Calculated properties

- PtSeTe/BiITe vdW heterojunction: r2SCAN+rVV10 with HSE06 band edges (remark: this method failed a lab check: barrier for holes) hole barrier from the lower sheet into the upper -0.906 eV
- W0.25Mo0.75Te2/PtSe2 vdW heterojunction: r2SCAN+rVV10 with HSE06 band edges (remark: this method failed a lab check: barrier for holes) hole barrier from the lower sheet into the upper -0.703 eV
- SnS/WTeS vdW heterojunction: r2SCAN+rVV10 with HSE06 band edges (remark: this method failed a lab check: barrier for holes) hole barrier from the lower sheet into the upper -0.804 eV
- BiOCl on WSe2: r2SCAN+rVV10 with HSE06 band edges (remark: this method failed a lab check: barrier for holes) hole barrier from the lower sheet into the upper 2.93 eV
- Mo0.75W0.25Se2 on MoSSe: r2SCAN+rVV10 with HSE06 band edges (remark: this method failed a lab check: barrier for holes) hole barrier from the lower sheet into the upper -0.072 eV